crystal; symmetry; functional; result
GaSi3C3N; R3m; r²SCAN; "cell volume V (hexagonal axes, Z = 3) 253.2 Å³; volume per atom 10.55 Å³"
La5Bi2O12; C2/m; r²SCAN; "cell volume V 633.5 Å³; number of formula units Z 2"
In₂ZrN₂S₂; P-6m2, #187; PBE; cell volume V (Z = 1) 127.4 Å³
Pb₂SbTaO₆; Pmm2, #25; rev-vdW-DF2; "cell volume V 162.7 Å³; number of formula units Z 1; volume per atom 16.27 Å³"
LiAuAs₂ (lithium gold arsenide); C2/m, #12; r²SCAN; "cell volume V 170.0 Å³; number of atoms in the cell 8; volume per atom 21.25 Å³"
ScTi₄N₅ (scandium titanium nitride); I4/m, #87; r²SCAN; "cell volume V 196.0 Å³; number of formula units Z 2"
TaTiW₂ intermetallic; Pm-3m, #221; PET-OMat-S (machine-learned potential); "cell volume V 265.4 Å³; number of formula units Z 4; volume per atom 16.59 Å³"
trizinc diarsenide; R-3c, #167; r²SCAN; "cell volume V (hexagonal axes, Z = 6) 560.7 Å³; volume per atom 18.69 Å³"
In2SeCl4; I4/mmm; r²SCAN+SOC; "cell volume V 434.4 Å³; number of atoms in the cell 14"
ZrTi2Pt3Si3; P3m1; SevenNet-0 (machine-learned potential); "cell volume V 160.8 Å³; number of formula units Z 1; volume per atom 17.87 Å³"
CrAlB (chromium aluminum boride); Cmcm, #63; r²SCAN; "cell volume V (Z = 4) 121.4 Å³; volume per atom 10.12 Å³"
LaGa intermetallic; Pnma, #62; r²SCAN; "cell volume V 222.6 Å³; number of atoms in the cell 8"
Pb₅SnS₂Te₄; Pm, #6; PET-OMAD-S (machine-learned potential); cell volume V (12 atoms) 363.8 Å³
KTh2Te2Se; P-3m1; r²SCAN; cell volume V (Z = 1) 198.0 Å³
ZrAgZn intermetallic; P-62m, #189; PET-MAD-S 1.6 (machine-learned potential); "cell volume V 164.0 Å³; number of formula units Z 3"
antiperovskite Sc₃SnC; -; RPBE; "cell volume V (5 atoms) 95.79 Å³; volume per atom 19.16 Å³"
Mg₉CdIn₂ intermetallic; P-3m1, #164; MACE-MPA-0 (machine-learned potential); "cell volume V 270.5 Å³; number of formula units Z 1"
CdHg₃TeSe₃; Cm, #8; LDA; "cell volume V 469.8 Å³; number of formula units Z 2"
Pt₅Pd₄ intermetallic; Immm, #71; MACE-MPA-0 (machine-learned potential); cell volume V (Z = 2) 279.4 Å³
LaIrSn intermetallic; P-62m, #189; r²SCAN; "cell volume V 207.5 Å³; number of atoms in the cell 9"
CdZnSe₂ (cadmium zinc selenide); R3m, #160; AM05; "cell volume V (hexagonal axes) 310.4 Å³; number of atoms in the cell 12"
Ti₂InN MAX phase; -; PBEsol; "cell volume V 112.0 Å³; number of formula units Z 2; volume per atom 14.01 Å³"
BaZnOS; P3m1; PET-MAD-S 1.6 (machine-learned potential); "cell volume V 85.33 Å³; number of formula units Z 1"
La₇In intermetallic; Fm-3m, #225; mBEEF; "cell volume V 1061 Å³; number of atoms in the cell 32"
MoPt₂Se₅Te; Cm, #8; rev-vdW-DF2; "cell volume V 412.9 Å³; number of atoms in the cell 18; volume per atom 22.94 Å³"
rubidium iron tetrafluoride; P4/mmm, #123; PBEsol; "cell volume V 96.73 Å³; number of formula units Z 1; volume per atom 16.12 Å³"
V5Se2S2; C2/m; MACE-MPA-0 (machine-learned potential); "cell volume V 267.3 Å³; number of formula units Z 2"
KZrCl₃ (potassium zirconium chloride); P6₃/mmc, #194; PET-OMat-S (machine-learned potential); "cell volume V (Z = 2) 278.6 Å³; volume per atom 27.86 Å³"
W2F5; C2/c; PBEsol; "cell volume V 374.8 Å³; number of atoms in the cell 28"
Li₂CdSiS₂Se₂; Pm, #6; PBEsol; "cell volume V (16 atoms) 349.9 Å³; volume per atom 21.87 Å³"
PH₂Cl; P2₁, #4; r²SCAN+D4; "cell volume V (Z = 2) 135.8 Å³; volume per atom 16.98 Å³"
Mg₃Y₂Au₄ intermetallic; P-3m1, #164; PET-OMat-S (machine-learned potential); "cell volume V 190.8 Å³; number of formula units Z 1"